Simulation summary

Formula & Space group & System & Method & Remark & Result \\
\hline
Al$_2$NiPt & #225 & - & DFT-HSE06 & - & mean density of states in a window of roughly ±0.4 eV centred on E$_F$ 0.279 states/eV per atom \\
PbSiGe4 & Cc & - & AM05 & - & mean density of states in a window of roughly ±0.4 eV centred on E$_F$ 0.056 states/eV per atom \\
MoSi$_3$C$_4$ & #42 & Aem2 configuration & DFT-r2SCAN & - & mean density of states in a window of roughly ±0.4 eV centred on E$_F$ 0.133 states/eV per atom; spin polarization ratio near the Fermi energy 84.68 %; highest spin moment of any atom 1.561 Bohr magnetons \\
Bi$_4$PbSnCd$_2$ & #82 & - & DFT-PBEsol & - & mean density of states in a window of roughly ±0.4 eV centred on E$_F$ 0.231 states/eV per atom; highest zone-center phonon frequency of the computed cell 144.5 cm⁻¹; mixing enthalpy with respect to I$\bar{4}$2d CdSnBi$_2$ and I$\bar{4}$2d CdPbBi$_2$ -0.334 meV per atom \\
MgMnNi4Au2N2 & I4/mmm & - & r²SCAN+SOC & not the ground state & mean density of states in a window of roughly ±0.4 eV centred on E$_F$ 0.496 states/eV per atom; highest spin moment of any atom 3.510 Bohr magnetons; max. abs. orbital moment on a single atom 0.016 Bohr magnetons \\
Mg2YPd4Sn & R-3m & neutral Y vacancy, 32-atom cell & rMS-RPBEl & - & mean density of states in a window of roughly ±0.4 eV centred on E$_F$ 0.376 states/eV per atom \\
Al$_3$Pt & #63 & neutral Al vacancy (V$_\text{Al}$) (3-fold site), 32-atom supercell & DFT-HSE06 & - & mean density of states in a window of roughly ±0.4 eV centred on E$_F$ 0.274 states/eV per atom \\
Ni$_2$Cu$_4$Sc$_5$Mg & #8 & - & r²SCAN+rVV10 & - & mean density of states in a window of roughly ±0.4 eV centred on E$_F$ 0.634 states/eV per atom \\
Co$_2$PtSc & #123 & spin-parallel state & WC & - & mean density of states in a window of roughly ±0.4 eV centred on E$_F$ 1.170 states/eV per atom; spin polarization ratio near the Fermi energy -63.92 %; highest spin moment of any atom 1.363 Bohr magnetons \\
Mg4NiPtS8 & C2/m & - & DFT (LDA) & doubtful: the average over energy may be far from the value at the Fermi level itself, and can even change the other way & mean density of states in a window of roughly ±0.4 eV centred on E$_F$ 0.394 states/eV per atom \\
AlZr$_3$S & #63 & - & DFT (LDA) & - & mean density of states in a window of roughly ±0.4 eV centred on E$_F$ 0.712 states/eV per atom \\
NbWTa$_2$Te$_8$ & Pmm2 & - & DFT-r2SCAN & - & mean density of states in a window of roughly ±0.4 eV centred on E$_F$ 0.555 states/eV per atom \\
ZrVSe4 & P21 & - & DFT-HSE06 & - & mean density of states in a window of roughly ±0.4 eV centred on E$_F$ 0.146 states/eV per atom; spin polarization ratio near the Fermi energy 62.02 %; highest spin moment of any atom 1.681 Bohr magnetons \\
Rh$_4$La$_2$MgSi$_3$ & #115 & - & DFT-HSE06 & - & mean density of states in a window of roughly ±0.4 eV centred on E$_F$ 0.461 states/eV per atom \\
Cr$_{23}$C$_6$ & #225 & B atom occupying a C lattice site (B$_\text{C}$), 1/6 substitution & DFT (LDA) & - & mean density of states in a window of roughly ±0.4 eV centred on E$_F$ 0.870 states/eV per atom \\
B2 CuPd & #221 & Ir atom occupying a Pd lattice site (Ir$_\text{Pd}$), 1/16 substitution & DFT-r2SCAN & doubtful: the average over energy may be far from the value at the Fermi level itself, and can even change the other way & mean density of states in a window of roughly ±0.4 eV centred on E$_F$ 1.016 states/eV per atom \\
Au$_2$V & #63 & -1.5% (001) biaxial strain & MS-PBEl & - & mean density of states in a window of roughly ±0.4 eV centred on E$_F$ 0.534 states/eV per atom; highest spin moment of any atom 1.999 Bohr magnetons \\
ScAgIn2 & Pm-3m & - & TASK & - & mean density of states in a window of roughly ±0.4 eV centred on E$_F$ 0.449 states/eV per atom \\
Mo$_3$ZrS$_8$ & #187 & - & HISS & - & mean density of states in a window of roughly ±0.4 eV centred on E$_F$ 0.088 states/eV per atom \\
InCa$_4$Sb & #123 & - & r²SCAN+D4 & - & mean density of states in a window of roughly ±0.4 eV centred on E$_F$ 0.336 states/eV per atom \\
Ga3AlN2Sb2 & Cmm2 & - & DFT-HSE06 & - & mean density of states in a window of roughly ±0.4 eV centred on E$_F$ 0.197 states/eV per atom \\
NpLi$_3$Se$_4$ & #69 & - & PBEsol+SOC & - & mean density of states in a window of roughly ±0.4 eV centred on E$_F$ 0.590 states/eV per atom; highest spin moment of any atom 2.173 Bohr magnetons; max. abs. orbital moment on a single atom 2.233 Bohr magnetons \\
Ni$_2$Zr$_2$TiHfSi$_6$ & #8 & - & DFT-r2SCAN & - & mean density of states in a window of roughly ±0.4 eV centred on E$_F$ 0.571 states/eV per atom \\
Al$_2$Zr$_6$BC & #166 & (2+2) SL & DFT-PBEsol & doubtful: the average over energy may be far from the value at the Fermi level itself, and can even change the other way & mean density of states in a window of roughly ±0.4 eV centred on E$_F$ 0.494 states/eV per atom \\